Computed values

| crystal | symmetry | system | functional | remark | result |
|---|---|---|---|---|---|
| monoclinic Tb₂CuS₂O₁₂H₄ | P2₁/c, no. 14 | at 300 K | r2SCAN meta-GGA | - | lattice contribution to the thermal conductivity parallel to a 2.3 W/mK |
| perovskite CrHoO₃ | - | at 300 K | r²SCAN+U | - | lattice thermal conductivity 9.3 W/mK; lattice contribution to thermal conductivity in the isotopically pure limit 9.3 W/mK; κL at 100 nm grain size 5.0 W/mK; lattice heat diffusivity 3.2 mm²/s; constant-volume heat capacity 2.91 MJ/(m³ K); heat-capacity-weighted mean anharmonic linewidth relative to frequency (%) 1.4 |
| monoclinic Ta₆S | - | at 300 K | r2SCAN meta-GGA | metallic, and in good metals electrons carry most of the heat; the lattice part leaves out scattering by electrons, so may be too high | lattice thermal conductivity 6.7 W/mK; lattice contribution to thermal conductivity in the isotopically pure limit 6.7 W/mK; κL at 100 nm grain size 4.0 W/mK; lattice heat diffusivity 3.0 mm²/s; constant-volume heat capacity 2.23 MJ/(m³ K); heat-capacity-weighted mean anharmonic linewidth relative to frequency (%) 0.53 |
| rhombohedral SrGe₂P₂ | R-3m, no. 166 | at 600 K | r²SCAN+rVV10 | - | lattice thermal conductivity 2.8 W/mK; lattice contribution to thermal conductivity in the isotopically pure limit 2.8 W/mK; κL at 100 nm grain size 2.4 W/mK; lattice heat diffusivity 1.5 mm²/s; constant-volume heat capacity 1.86 MJ/(m³ K); heat-capacity-weighted mean anharmonic linewidth relative to frequency (%) 3.4 |